1. trigonal MgBe2P2 (magnesium beryllium phosphide) [P-3m1]: SOGGA E_form -0.45 eV/atom
2. TaHf2S2Se4 [P3m1]: rVV10 E_form -1.20 eV/atom
3. Sc2Ni3Si [P63/mmc]: TM (remark: doubtful: it includes the strain energy of another functional's geometry) E_form -0.75 eV/atom
4. trigonal YHf2N3 (yttrium hafnium nitride) [P-3m1]: DFT (r2SCAN) E_form -1.94 eV/atom